Computed values

## SrMg2MnN4 (space group Pmn21)
r2SCAN results
unit-cell volume (16 atoms): 216.8 Å³
volume per atom: 13.55 Å³

## orthorhombic MoSe3 (space group Cmcm, No. 63)
r2SCAN+rVV10 results
unit-cell volume: 387.4 Å³
number of atoms in the cell: 16

## triclinic K3RuO4 (space group P-1, No. 2)
r2SCAN results
unit-cell volume: 273.3 Å³
number of formula units Z: 2

## Lu2S3 (space group R-3m)
HSE06+D3 results
unit-cell volume (hexagonal axes): 382.6 Å³
number of formula units Z: 3

## 3C-SiC (space group F-43m, No. 216)
PBEsol results
unit-cell volume: 83.26 Å³
number of atoms in the cell: 8

## Ba2Zn4AlGaSn2 (space group Amm2)
PBEsol results
unit-cell volume (20 atoms): 462.6 Å³
volume per atom: 23.13 Å³

## triclinic BaHPO4·H2O (space group P1, No. 1)
r2SCAN+rVV10 results
unit-cell volume (Z = 1): 111.9 Å³

## cubic AgAu2Sn (space group F-43m, No. 216)
LDA results
unit-cell volume (Z = 4): 287.3 Å³